at 0 K, r2SCAN run on C3InNSi3 (Pm) finished: largest clamped electro-optic coefficient = 0.63 pm/V, max. n³r^S/ε (ε parallel to the field) = 1.02 pm/V, clamped (n³r)_max = 11.3 pm/V